Simulation summary

cubic perovskite CaNbO3 (Pm-3m) by SCAN+rVV10 -> unit cell volume (Z = 1) 63.26 Å³